DFT results

r2SCAN+rVV10 with HSE06 band edges run on I41/amd ZrSiO4(110) on Pbam Ca2SnO4(010), fit 2 finished: valence band offset E_v(ZrSiO4) − E_v(Ca2SnO4) = -1.43 eV, conduction band offset E_c(ZrSiO4) − E_c(Ca2SnO4) = 0.589 eV
r2SCAN+rVV10 with HSE06 band edges run on orthorhombic LiC(101)/hexagonal WSe2(0001) heterostructure finished: valence band offset E_v(LiC) − E_v(WSe2) = -1.38 eV, conduction band offset E_c(LiC) − E_c(WSe2) = 1.85 eV
r2SCAN+rVV10 with HSE06 band edges run on F-43m ScPtSb(110) on C2/c LuNbO4(110) finished: valence band offset E_v(ScPtSb) − E_v(LuNbO4) = 4.25 eV, conduction band offset E_c(ScPtSb) − E_c(LuNbO4) = -0.171 eV
r2SCAN+rVV10 with HSE06 band edges run on layered LiNbO2(0001)/tetragonal MgF2(100) heterostructure finished: valence band offset E_v(LiNbO2) − E_v(MgF2) = 9.05 eV, conduction band offset E_c(LiNbO2) − E_c(MgF2) = 1.77 eV
r2SCAN+rVV10 with HSE06 band edges run on hexagonal LiO(10-12)/mullite-type Bi2Al4O9(010) heterostructure finished: valence band offset E_v(LiO) − E_v(Bi2Al4O9) = 0.40 eV, conduction band offset E_c(LiO) − E_c(Bi2Al4O9) = 0.90 eV
r2SCAN+rVV10 with HSE06 band edges run on P63mc MgTe(10-10) on Pnma GeSe(100) finished: valence band offset E_v(MgTe) − E_v(GeSe) = -0.804 eV, conduction band offset E_c(MgTe) − E_c(GeSe) = 0.978 eV
r2SCAN+rVV10 with HSE06 band edges run on P63/mmc MoS2(0001) on I-42d CuInS2(101) finished: valence band offset E_v(MoS2) − E_v(CuInS2) = 0.00 eV, conduction band offset E_c(MoS2) − E_c(CuInS2) = 0.26 eV
r2SCAN+rVV10 with HSE06 band edges run on chalcopyrite ZnSnSb2(101)/tetragonal SnO2(100) heterostructure finished: valence band offset E_v(ZnSnSb2) − E_v(SnO2) = 3.45 eV, conduction band offset E_c(ZnSnSb2) − E_c(SnO2) = 0.963 eV
r2SCAN+rVV10 with HSE06 band edges run on cubic CdTe(100)/orthorhombic BaTiO3(100) heterostructure, fit 2 finished: valence band offset E_v(CdTe) − E_v(BaTiO3) = 1.25 eV, conduction band offset E_c(CdTe) − E_c(BaTiO3) = -0.975 eV
HSE06 run on tetragonal CdSnP2(100)/cubic GaAs(100) heterostructure, fit 2 (remark: not checked against measurements) finished: valence band offset E_v(CdSnP2) − E_v(GaAs) = -0.36 eV, conduction band offset E_c(CdSnP2) − E_c(GaAs) = -0.49 eV
r2SCAN+rVV10 with HSE06 band edges run on cubic InP(100)/tetragonal AlGaAs2(001) [zincblende (100)] heterostructure, fit 4 (remark: not checked against measurements) finished: valence band offset E_v(InP) − E_v(AlGaAs2) = -0.24 eV, conduction band offset E_c(InP) − E_c(AlGaAs2) = -0.60 eV
r2SCAN+rVV10 with HSE06 band edges run on trigonal CaI2(0001)/tetragonal Si3Ge(110) [diamond structure (100)] heterostructure finished: valence band offset E_v(CaI2) − E_v(Si3Ge) = -2.43 eV, conduction band offset E_c(CaI2) − E_c(Si3Ge) = 1.03 eV
r2SCAN+rVV10 with HSE06 band edges run on R-3m SrZrN2(10-14) on Fd-3m Gd2Sn2O7(110) (remark: 4f levels left out) finished: valence band offset E_v(SrZrN2) − E_v(Gd2Sn2O7) = 2.28 eV, conduction band offset E_c(SrZrN2) − E_c(Gd2Sn2O7) = -1.13 eV
r2SCAN+rVV10 with HSE06 band edges run on tetragonal SnO2(101)/trigonal TiS2(0001) heterostructure finished: valence band offset E_v(SnO2) − E_v(TiS2) = -1.88 eV, conduction band offset E_c(SnO2) − E_c(TiS2) = 0.35 eV
r2SCAN+rVV10 with HSE06 band edges run on hexagonal MoS2(0001)/cubic InP(111)B heterostructure finished: valence band offset E_v(MoS2) − E_v(InP) = 0.580 eV, conduction band offset E_c(MoS2) − E_c(InP) = 0.644 eV
r2SCAN+rVV10 with HSE06 band edges run on trigonal SiO2(10-10)/orthorhombic LiB3O5(100) heterostructure finished: valence band offset E_v(SiO2) − E_v(LiB3O5) = -0.556 eV, conduction band offset E_c(SiO2) − E_c(LiB3O5) = -1.11 eV
r2SCAN+rVV10 with HSE06 band edges run on I41/amd TaBO4(100) on F-43m AlAs(110) finished: valence band offset E_v(TaBO4) − E_v(AlAs) = -3.38 eV, conduction band offset E_c(TaBO4) − E_c(AlAs) = -0.0702 eV
r2SCAN+rVV10 with HSE06 band edges run on cubic Ca3BiN(100)/ferroelectric orthorhombic ZrO2(100) heterostructure finished: valence band offset E_v(Ca3BiN) − E_v(ZrO2) = 4.76 eV, conduction band offset E_c(Ca3BiN) − E_c(ZrO2) = -0.0332 eV
r2SCAN+rVV10 with HSE06 band edges run on orthorhombic YF3(101)/fluorite-type HgF2(111) heterostructure finished: valence band offset E_v(YF3) − E_v(HgF2) = -1.70 eV, conduction band offset E_c(YF3) − E_c(HgF2) = 6.13 eV
r2SCAN+rVV10 with HSE06 band edges run on rhombohedral CrI3(0001)/cubic Mg2Ge(111) heterostructure finished: valence band offset E_v(CrI3) − E_v(Mg2Ge) = -0.96 eV, conduction band offset E_c(CrI3) − E_c(Mg2Ge) = 0.10 eV
r2SCAN+rVV10 with HSE06 band edges run on orthorhombic LaAsTe(101)/stannite Cu2CdGeTe4(001) heterostructure finished: valence band offset E_v(LaAsTe) − E_v(Cu2CdGeTe4) = 0.08 eV, conduction band offset E_c(LaAsTe) − E_c(Cu2CdGeTe4) = 0.01 eV
r2SCAN+rVV10 with HSE06 band edges run on tetragonal AlInAs2(100) [zincblende (110)]/cubic InP(110) heterostructure (remark: not checked against measurements) finished: valence band offset E_v(AlInAs2) − E_v(InP) = 0.26 eV, conduction band offset E_c(AlInAs2) − E_c(InP) = 0.27 eV
r2SCAN+rVV10 with HSE06 band edges run on cubic BaZrO3(110)/orthorhombic CaZrO3(001) heterostructure finished: valence band offset E_v(BaZrO3) − E_v(CaZrO3) = 0.169 eV, conduction band offset E_c(BaZrO3) − E_c(CaZrO3) = -0.784 eV
r2SCAN+rVV10 with HSE06 band edges run on tetragonal InGaP2(001) [zincblende (100)]/orthorhombic Bi2O2S(110) heterostructure finished: valence band offset E_v(InGaP2) − E_v(Bi2O2S) = 0.78 eV
r2SCAN+rVV10 with HSE06 band edges run on I-42d AgInS2(110) on P-4m2 AlInAs2(112) [zincblende (110)], fit 2 (remark: not checked against measurements) finished: valence band offset E_v(AgInS2) − E_v(AlInAs2) = -0.81 eV, conduction band offset E_c(AgInS2) − E_c(AlInAs2) = -0.75 eV
r2SCAN+rVV10 with HSE06 band edges run on tetragonal Cu2HgSiTe4(001)/hexagonal MnTe(10-10) heterostructure finished: valence band offset E_v(Cu2HgSiTe4) − E_v(MnTe) = 0.51 eV, conduction band offset E_c(Cu2HgSiTe4) − E_c(MnTe) = 0.14 eV
r2SCAN+rVV10 with HSE06 band edges run on cubic ZrO2(110)/ferroelectric orthorhombic HfO2(110) heterostructure finished: valence band offset E_v(ZrO2) − E_v(HfO2) = 0.28 eV, conduction band offset E_c(ZrO2) − E_c(HfO2) = -0.77 eV
r2SCAN+rVV10 with HSE06 band edges run on cubic RbBr(100)/cubic CsPbF3(100) heterostructure finished: valence band offset E_v(RbBr) − E_v(CsPbF3) = -1.54 eV, conduction band offset E_c(RbBr) − E_c(CsPbF3) = 1.06 eV
r2SCAN+rVV10 with HSE06 band edges run on tetragonal HfO2(001)/cubic LiCl(100) heterostructure finished: valence band offset E_v(HfO2) − E_v(LiCl) = -0.31 eV, conduction band offset E_c(HfO2) − E_c(LiCl) = -1.90 eV
r2SCAN+rVV10 with HSE06 band edges run on hexagonal GaN(11-20)/kesterite Cu2ZnSnS4(100) heterostructure, fit 2 finished: valence band offset E_v(GaN) − E_v(Cu2ZnSnS4) = -1.75 eV, conduction band offset E_c(GaN) − E_c(Cu2ZnSnS4) = 0.118 eV
r2SCAN+rVV10 with HSE06 band edges run on orthorhombic PbO(100)/tetragonal CuInSe2(101) heterostructure finished: valence band offset E_v(PbO) − E_v(CuInSe2) = 0.0592 eV, conduction band offset E_c(PbO) − E_c(CuInSe2) = 2.22 eV
r2SCAN+rVV10 with HSE06 band edges run on hexagonal GaS(0001)/6H SiC(0001)B heterostructure finished: valence band offset E_v(GaS) − E_v(SiC) = -0.965 eV, conduction band offset E_c(GaS) − E_c(SiC) = -1.60 eV